{"compound": "Ir2V2Y", "space_group": "I4/mmm, No. 139", "method": "DFT-r2SCAN", "mean Bader charge (Y) [e]": 1.78, "mean Bader charge (V) [e]": 1.08, "mean Bader charge (Ir) [e]": -1.97}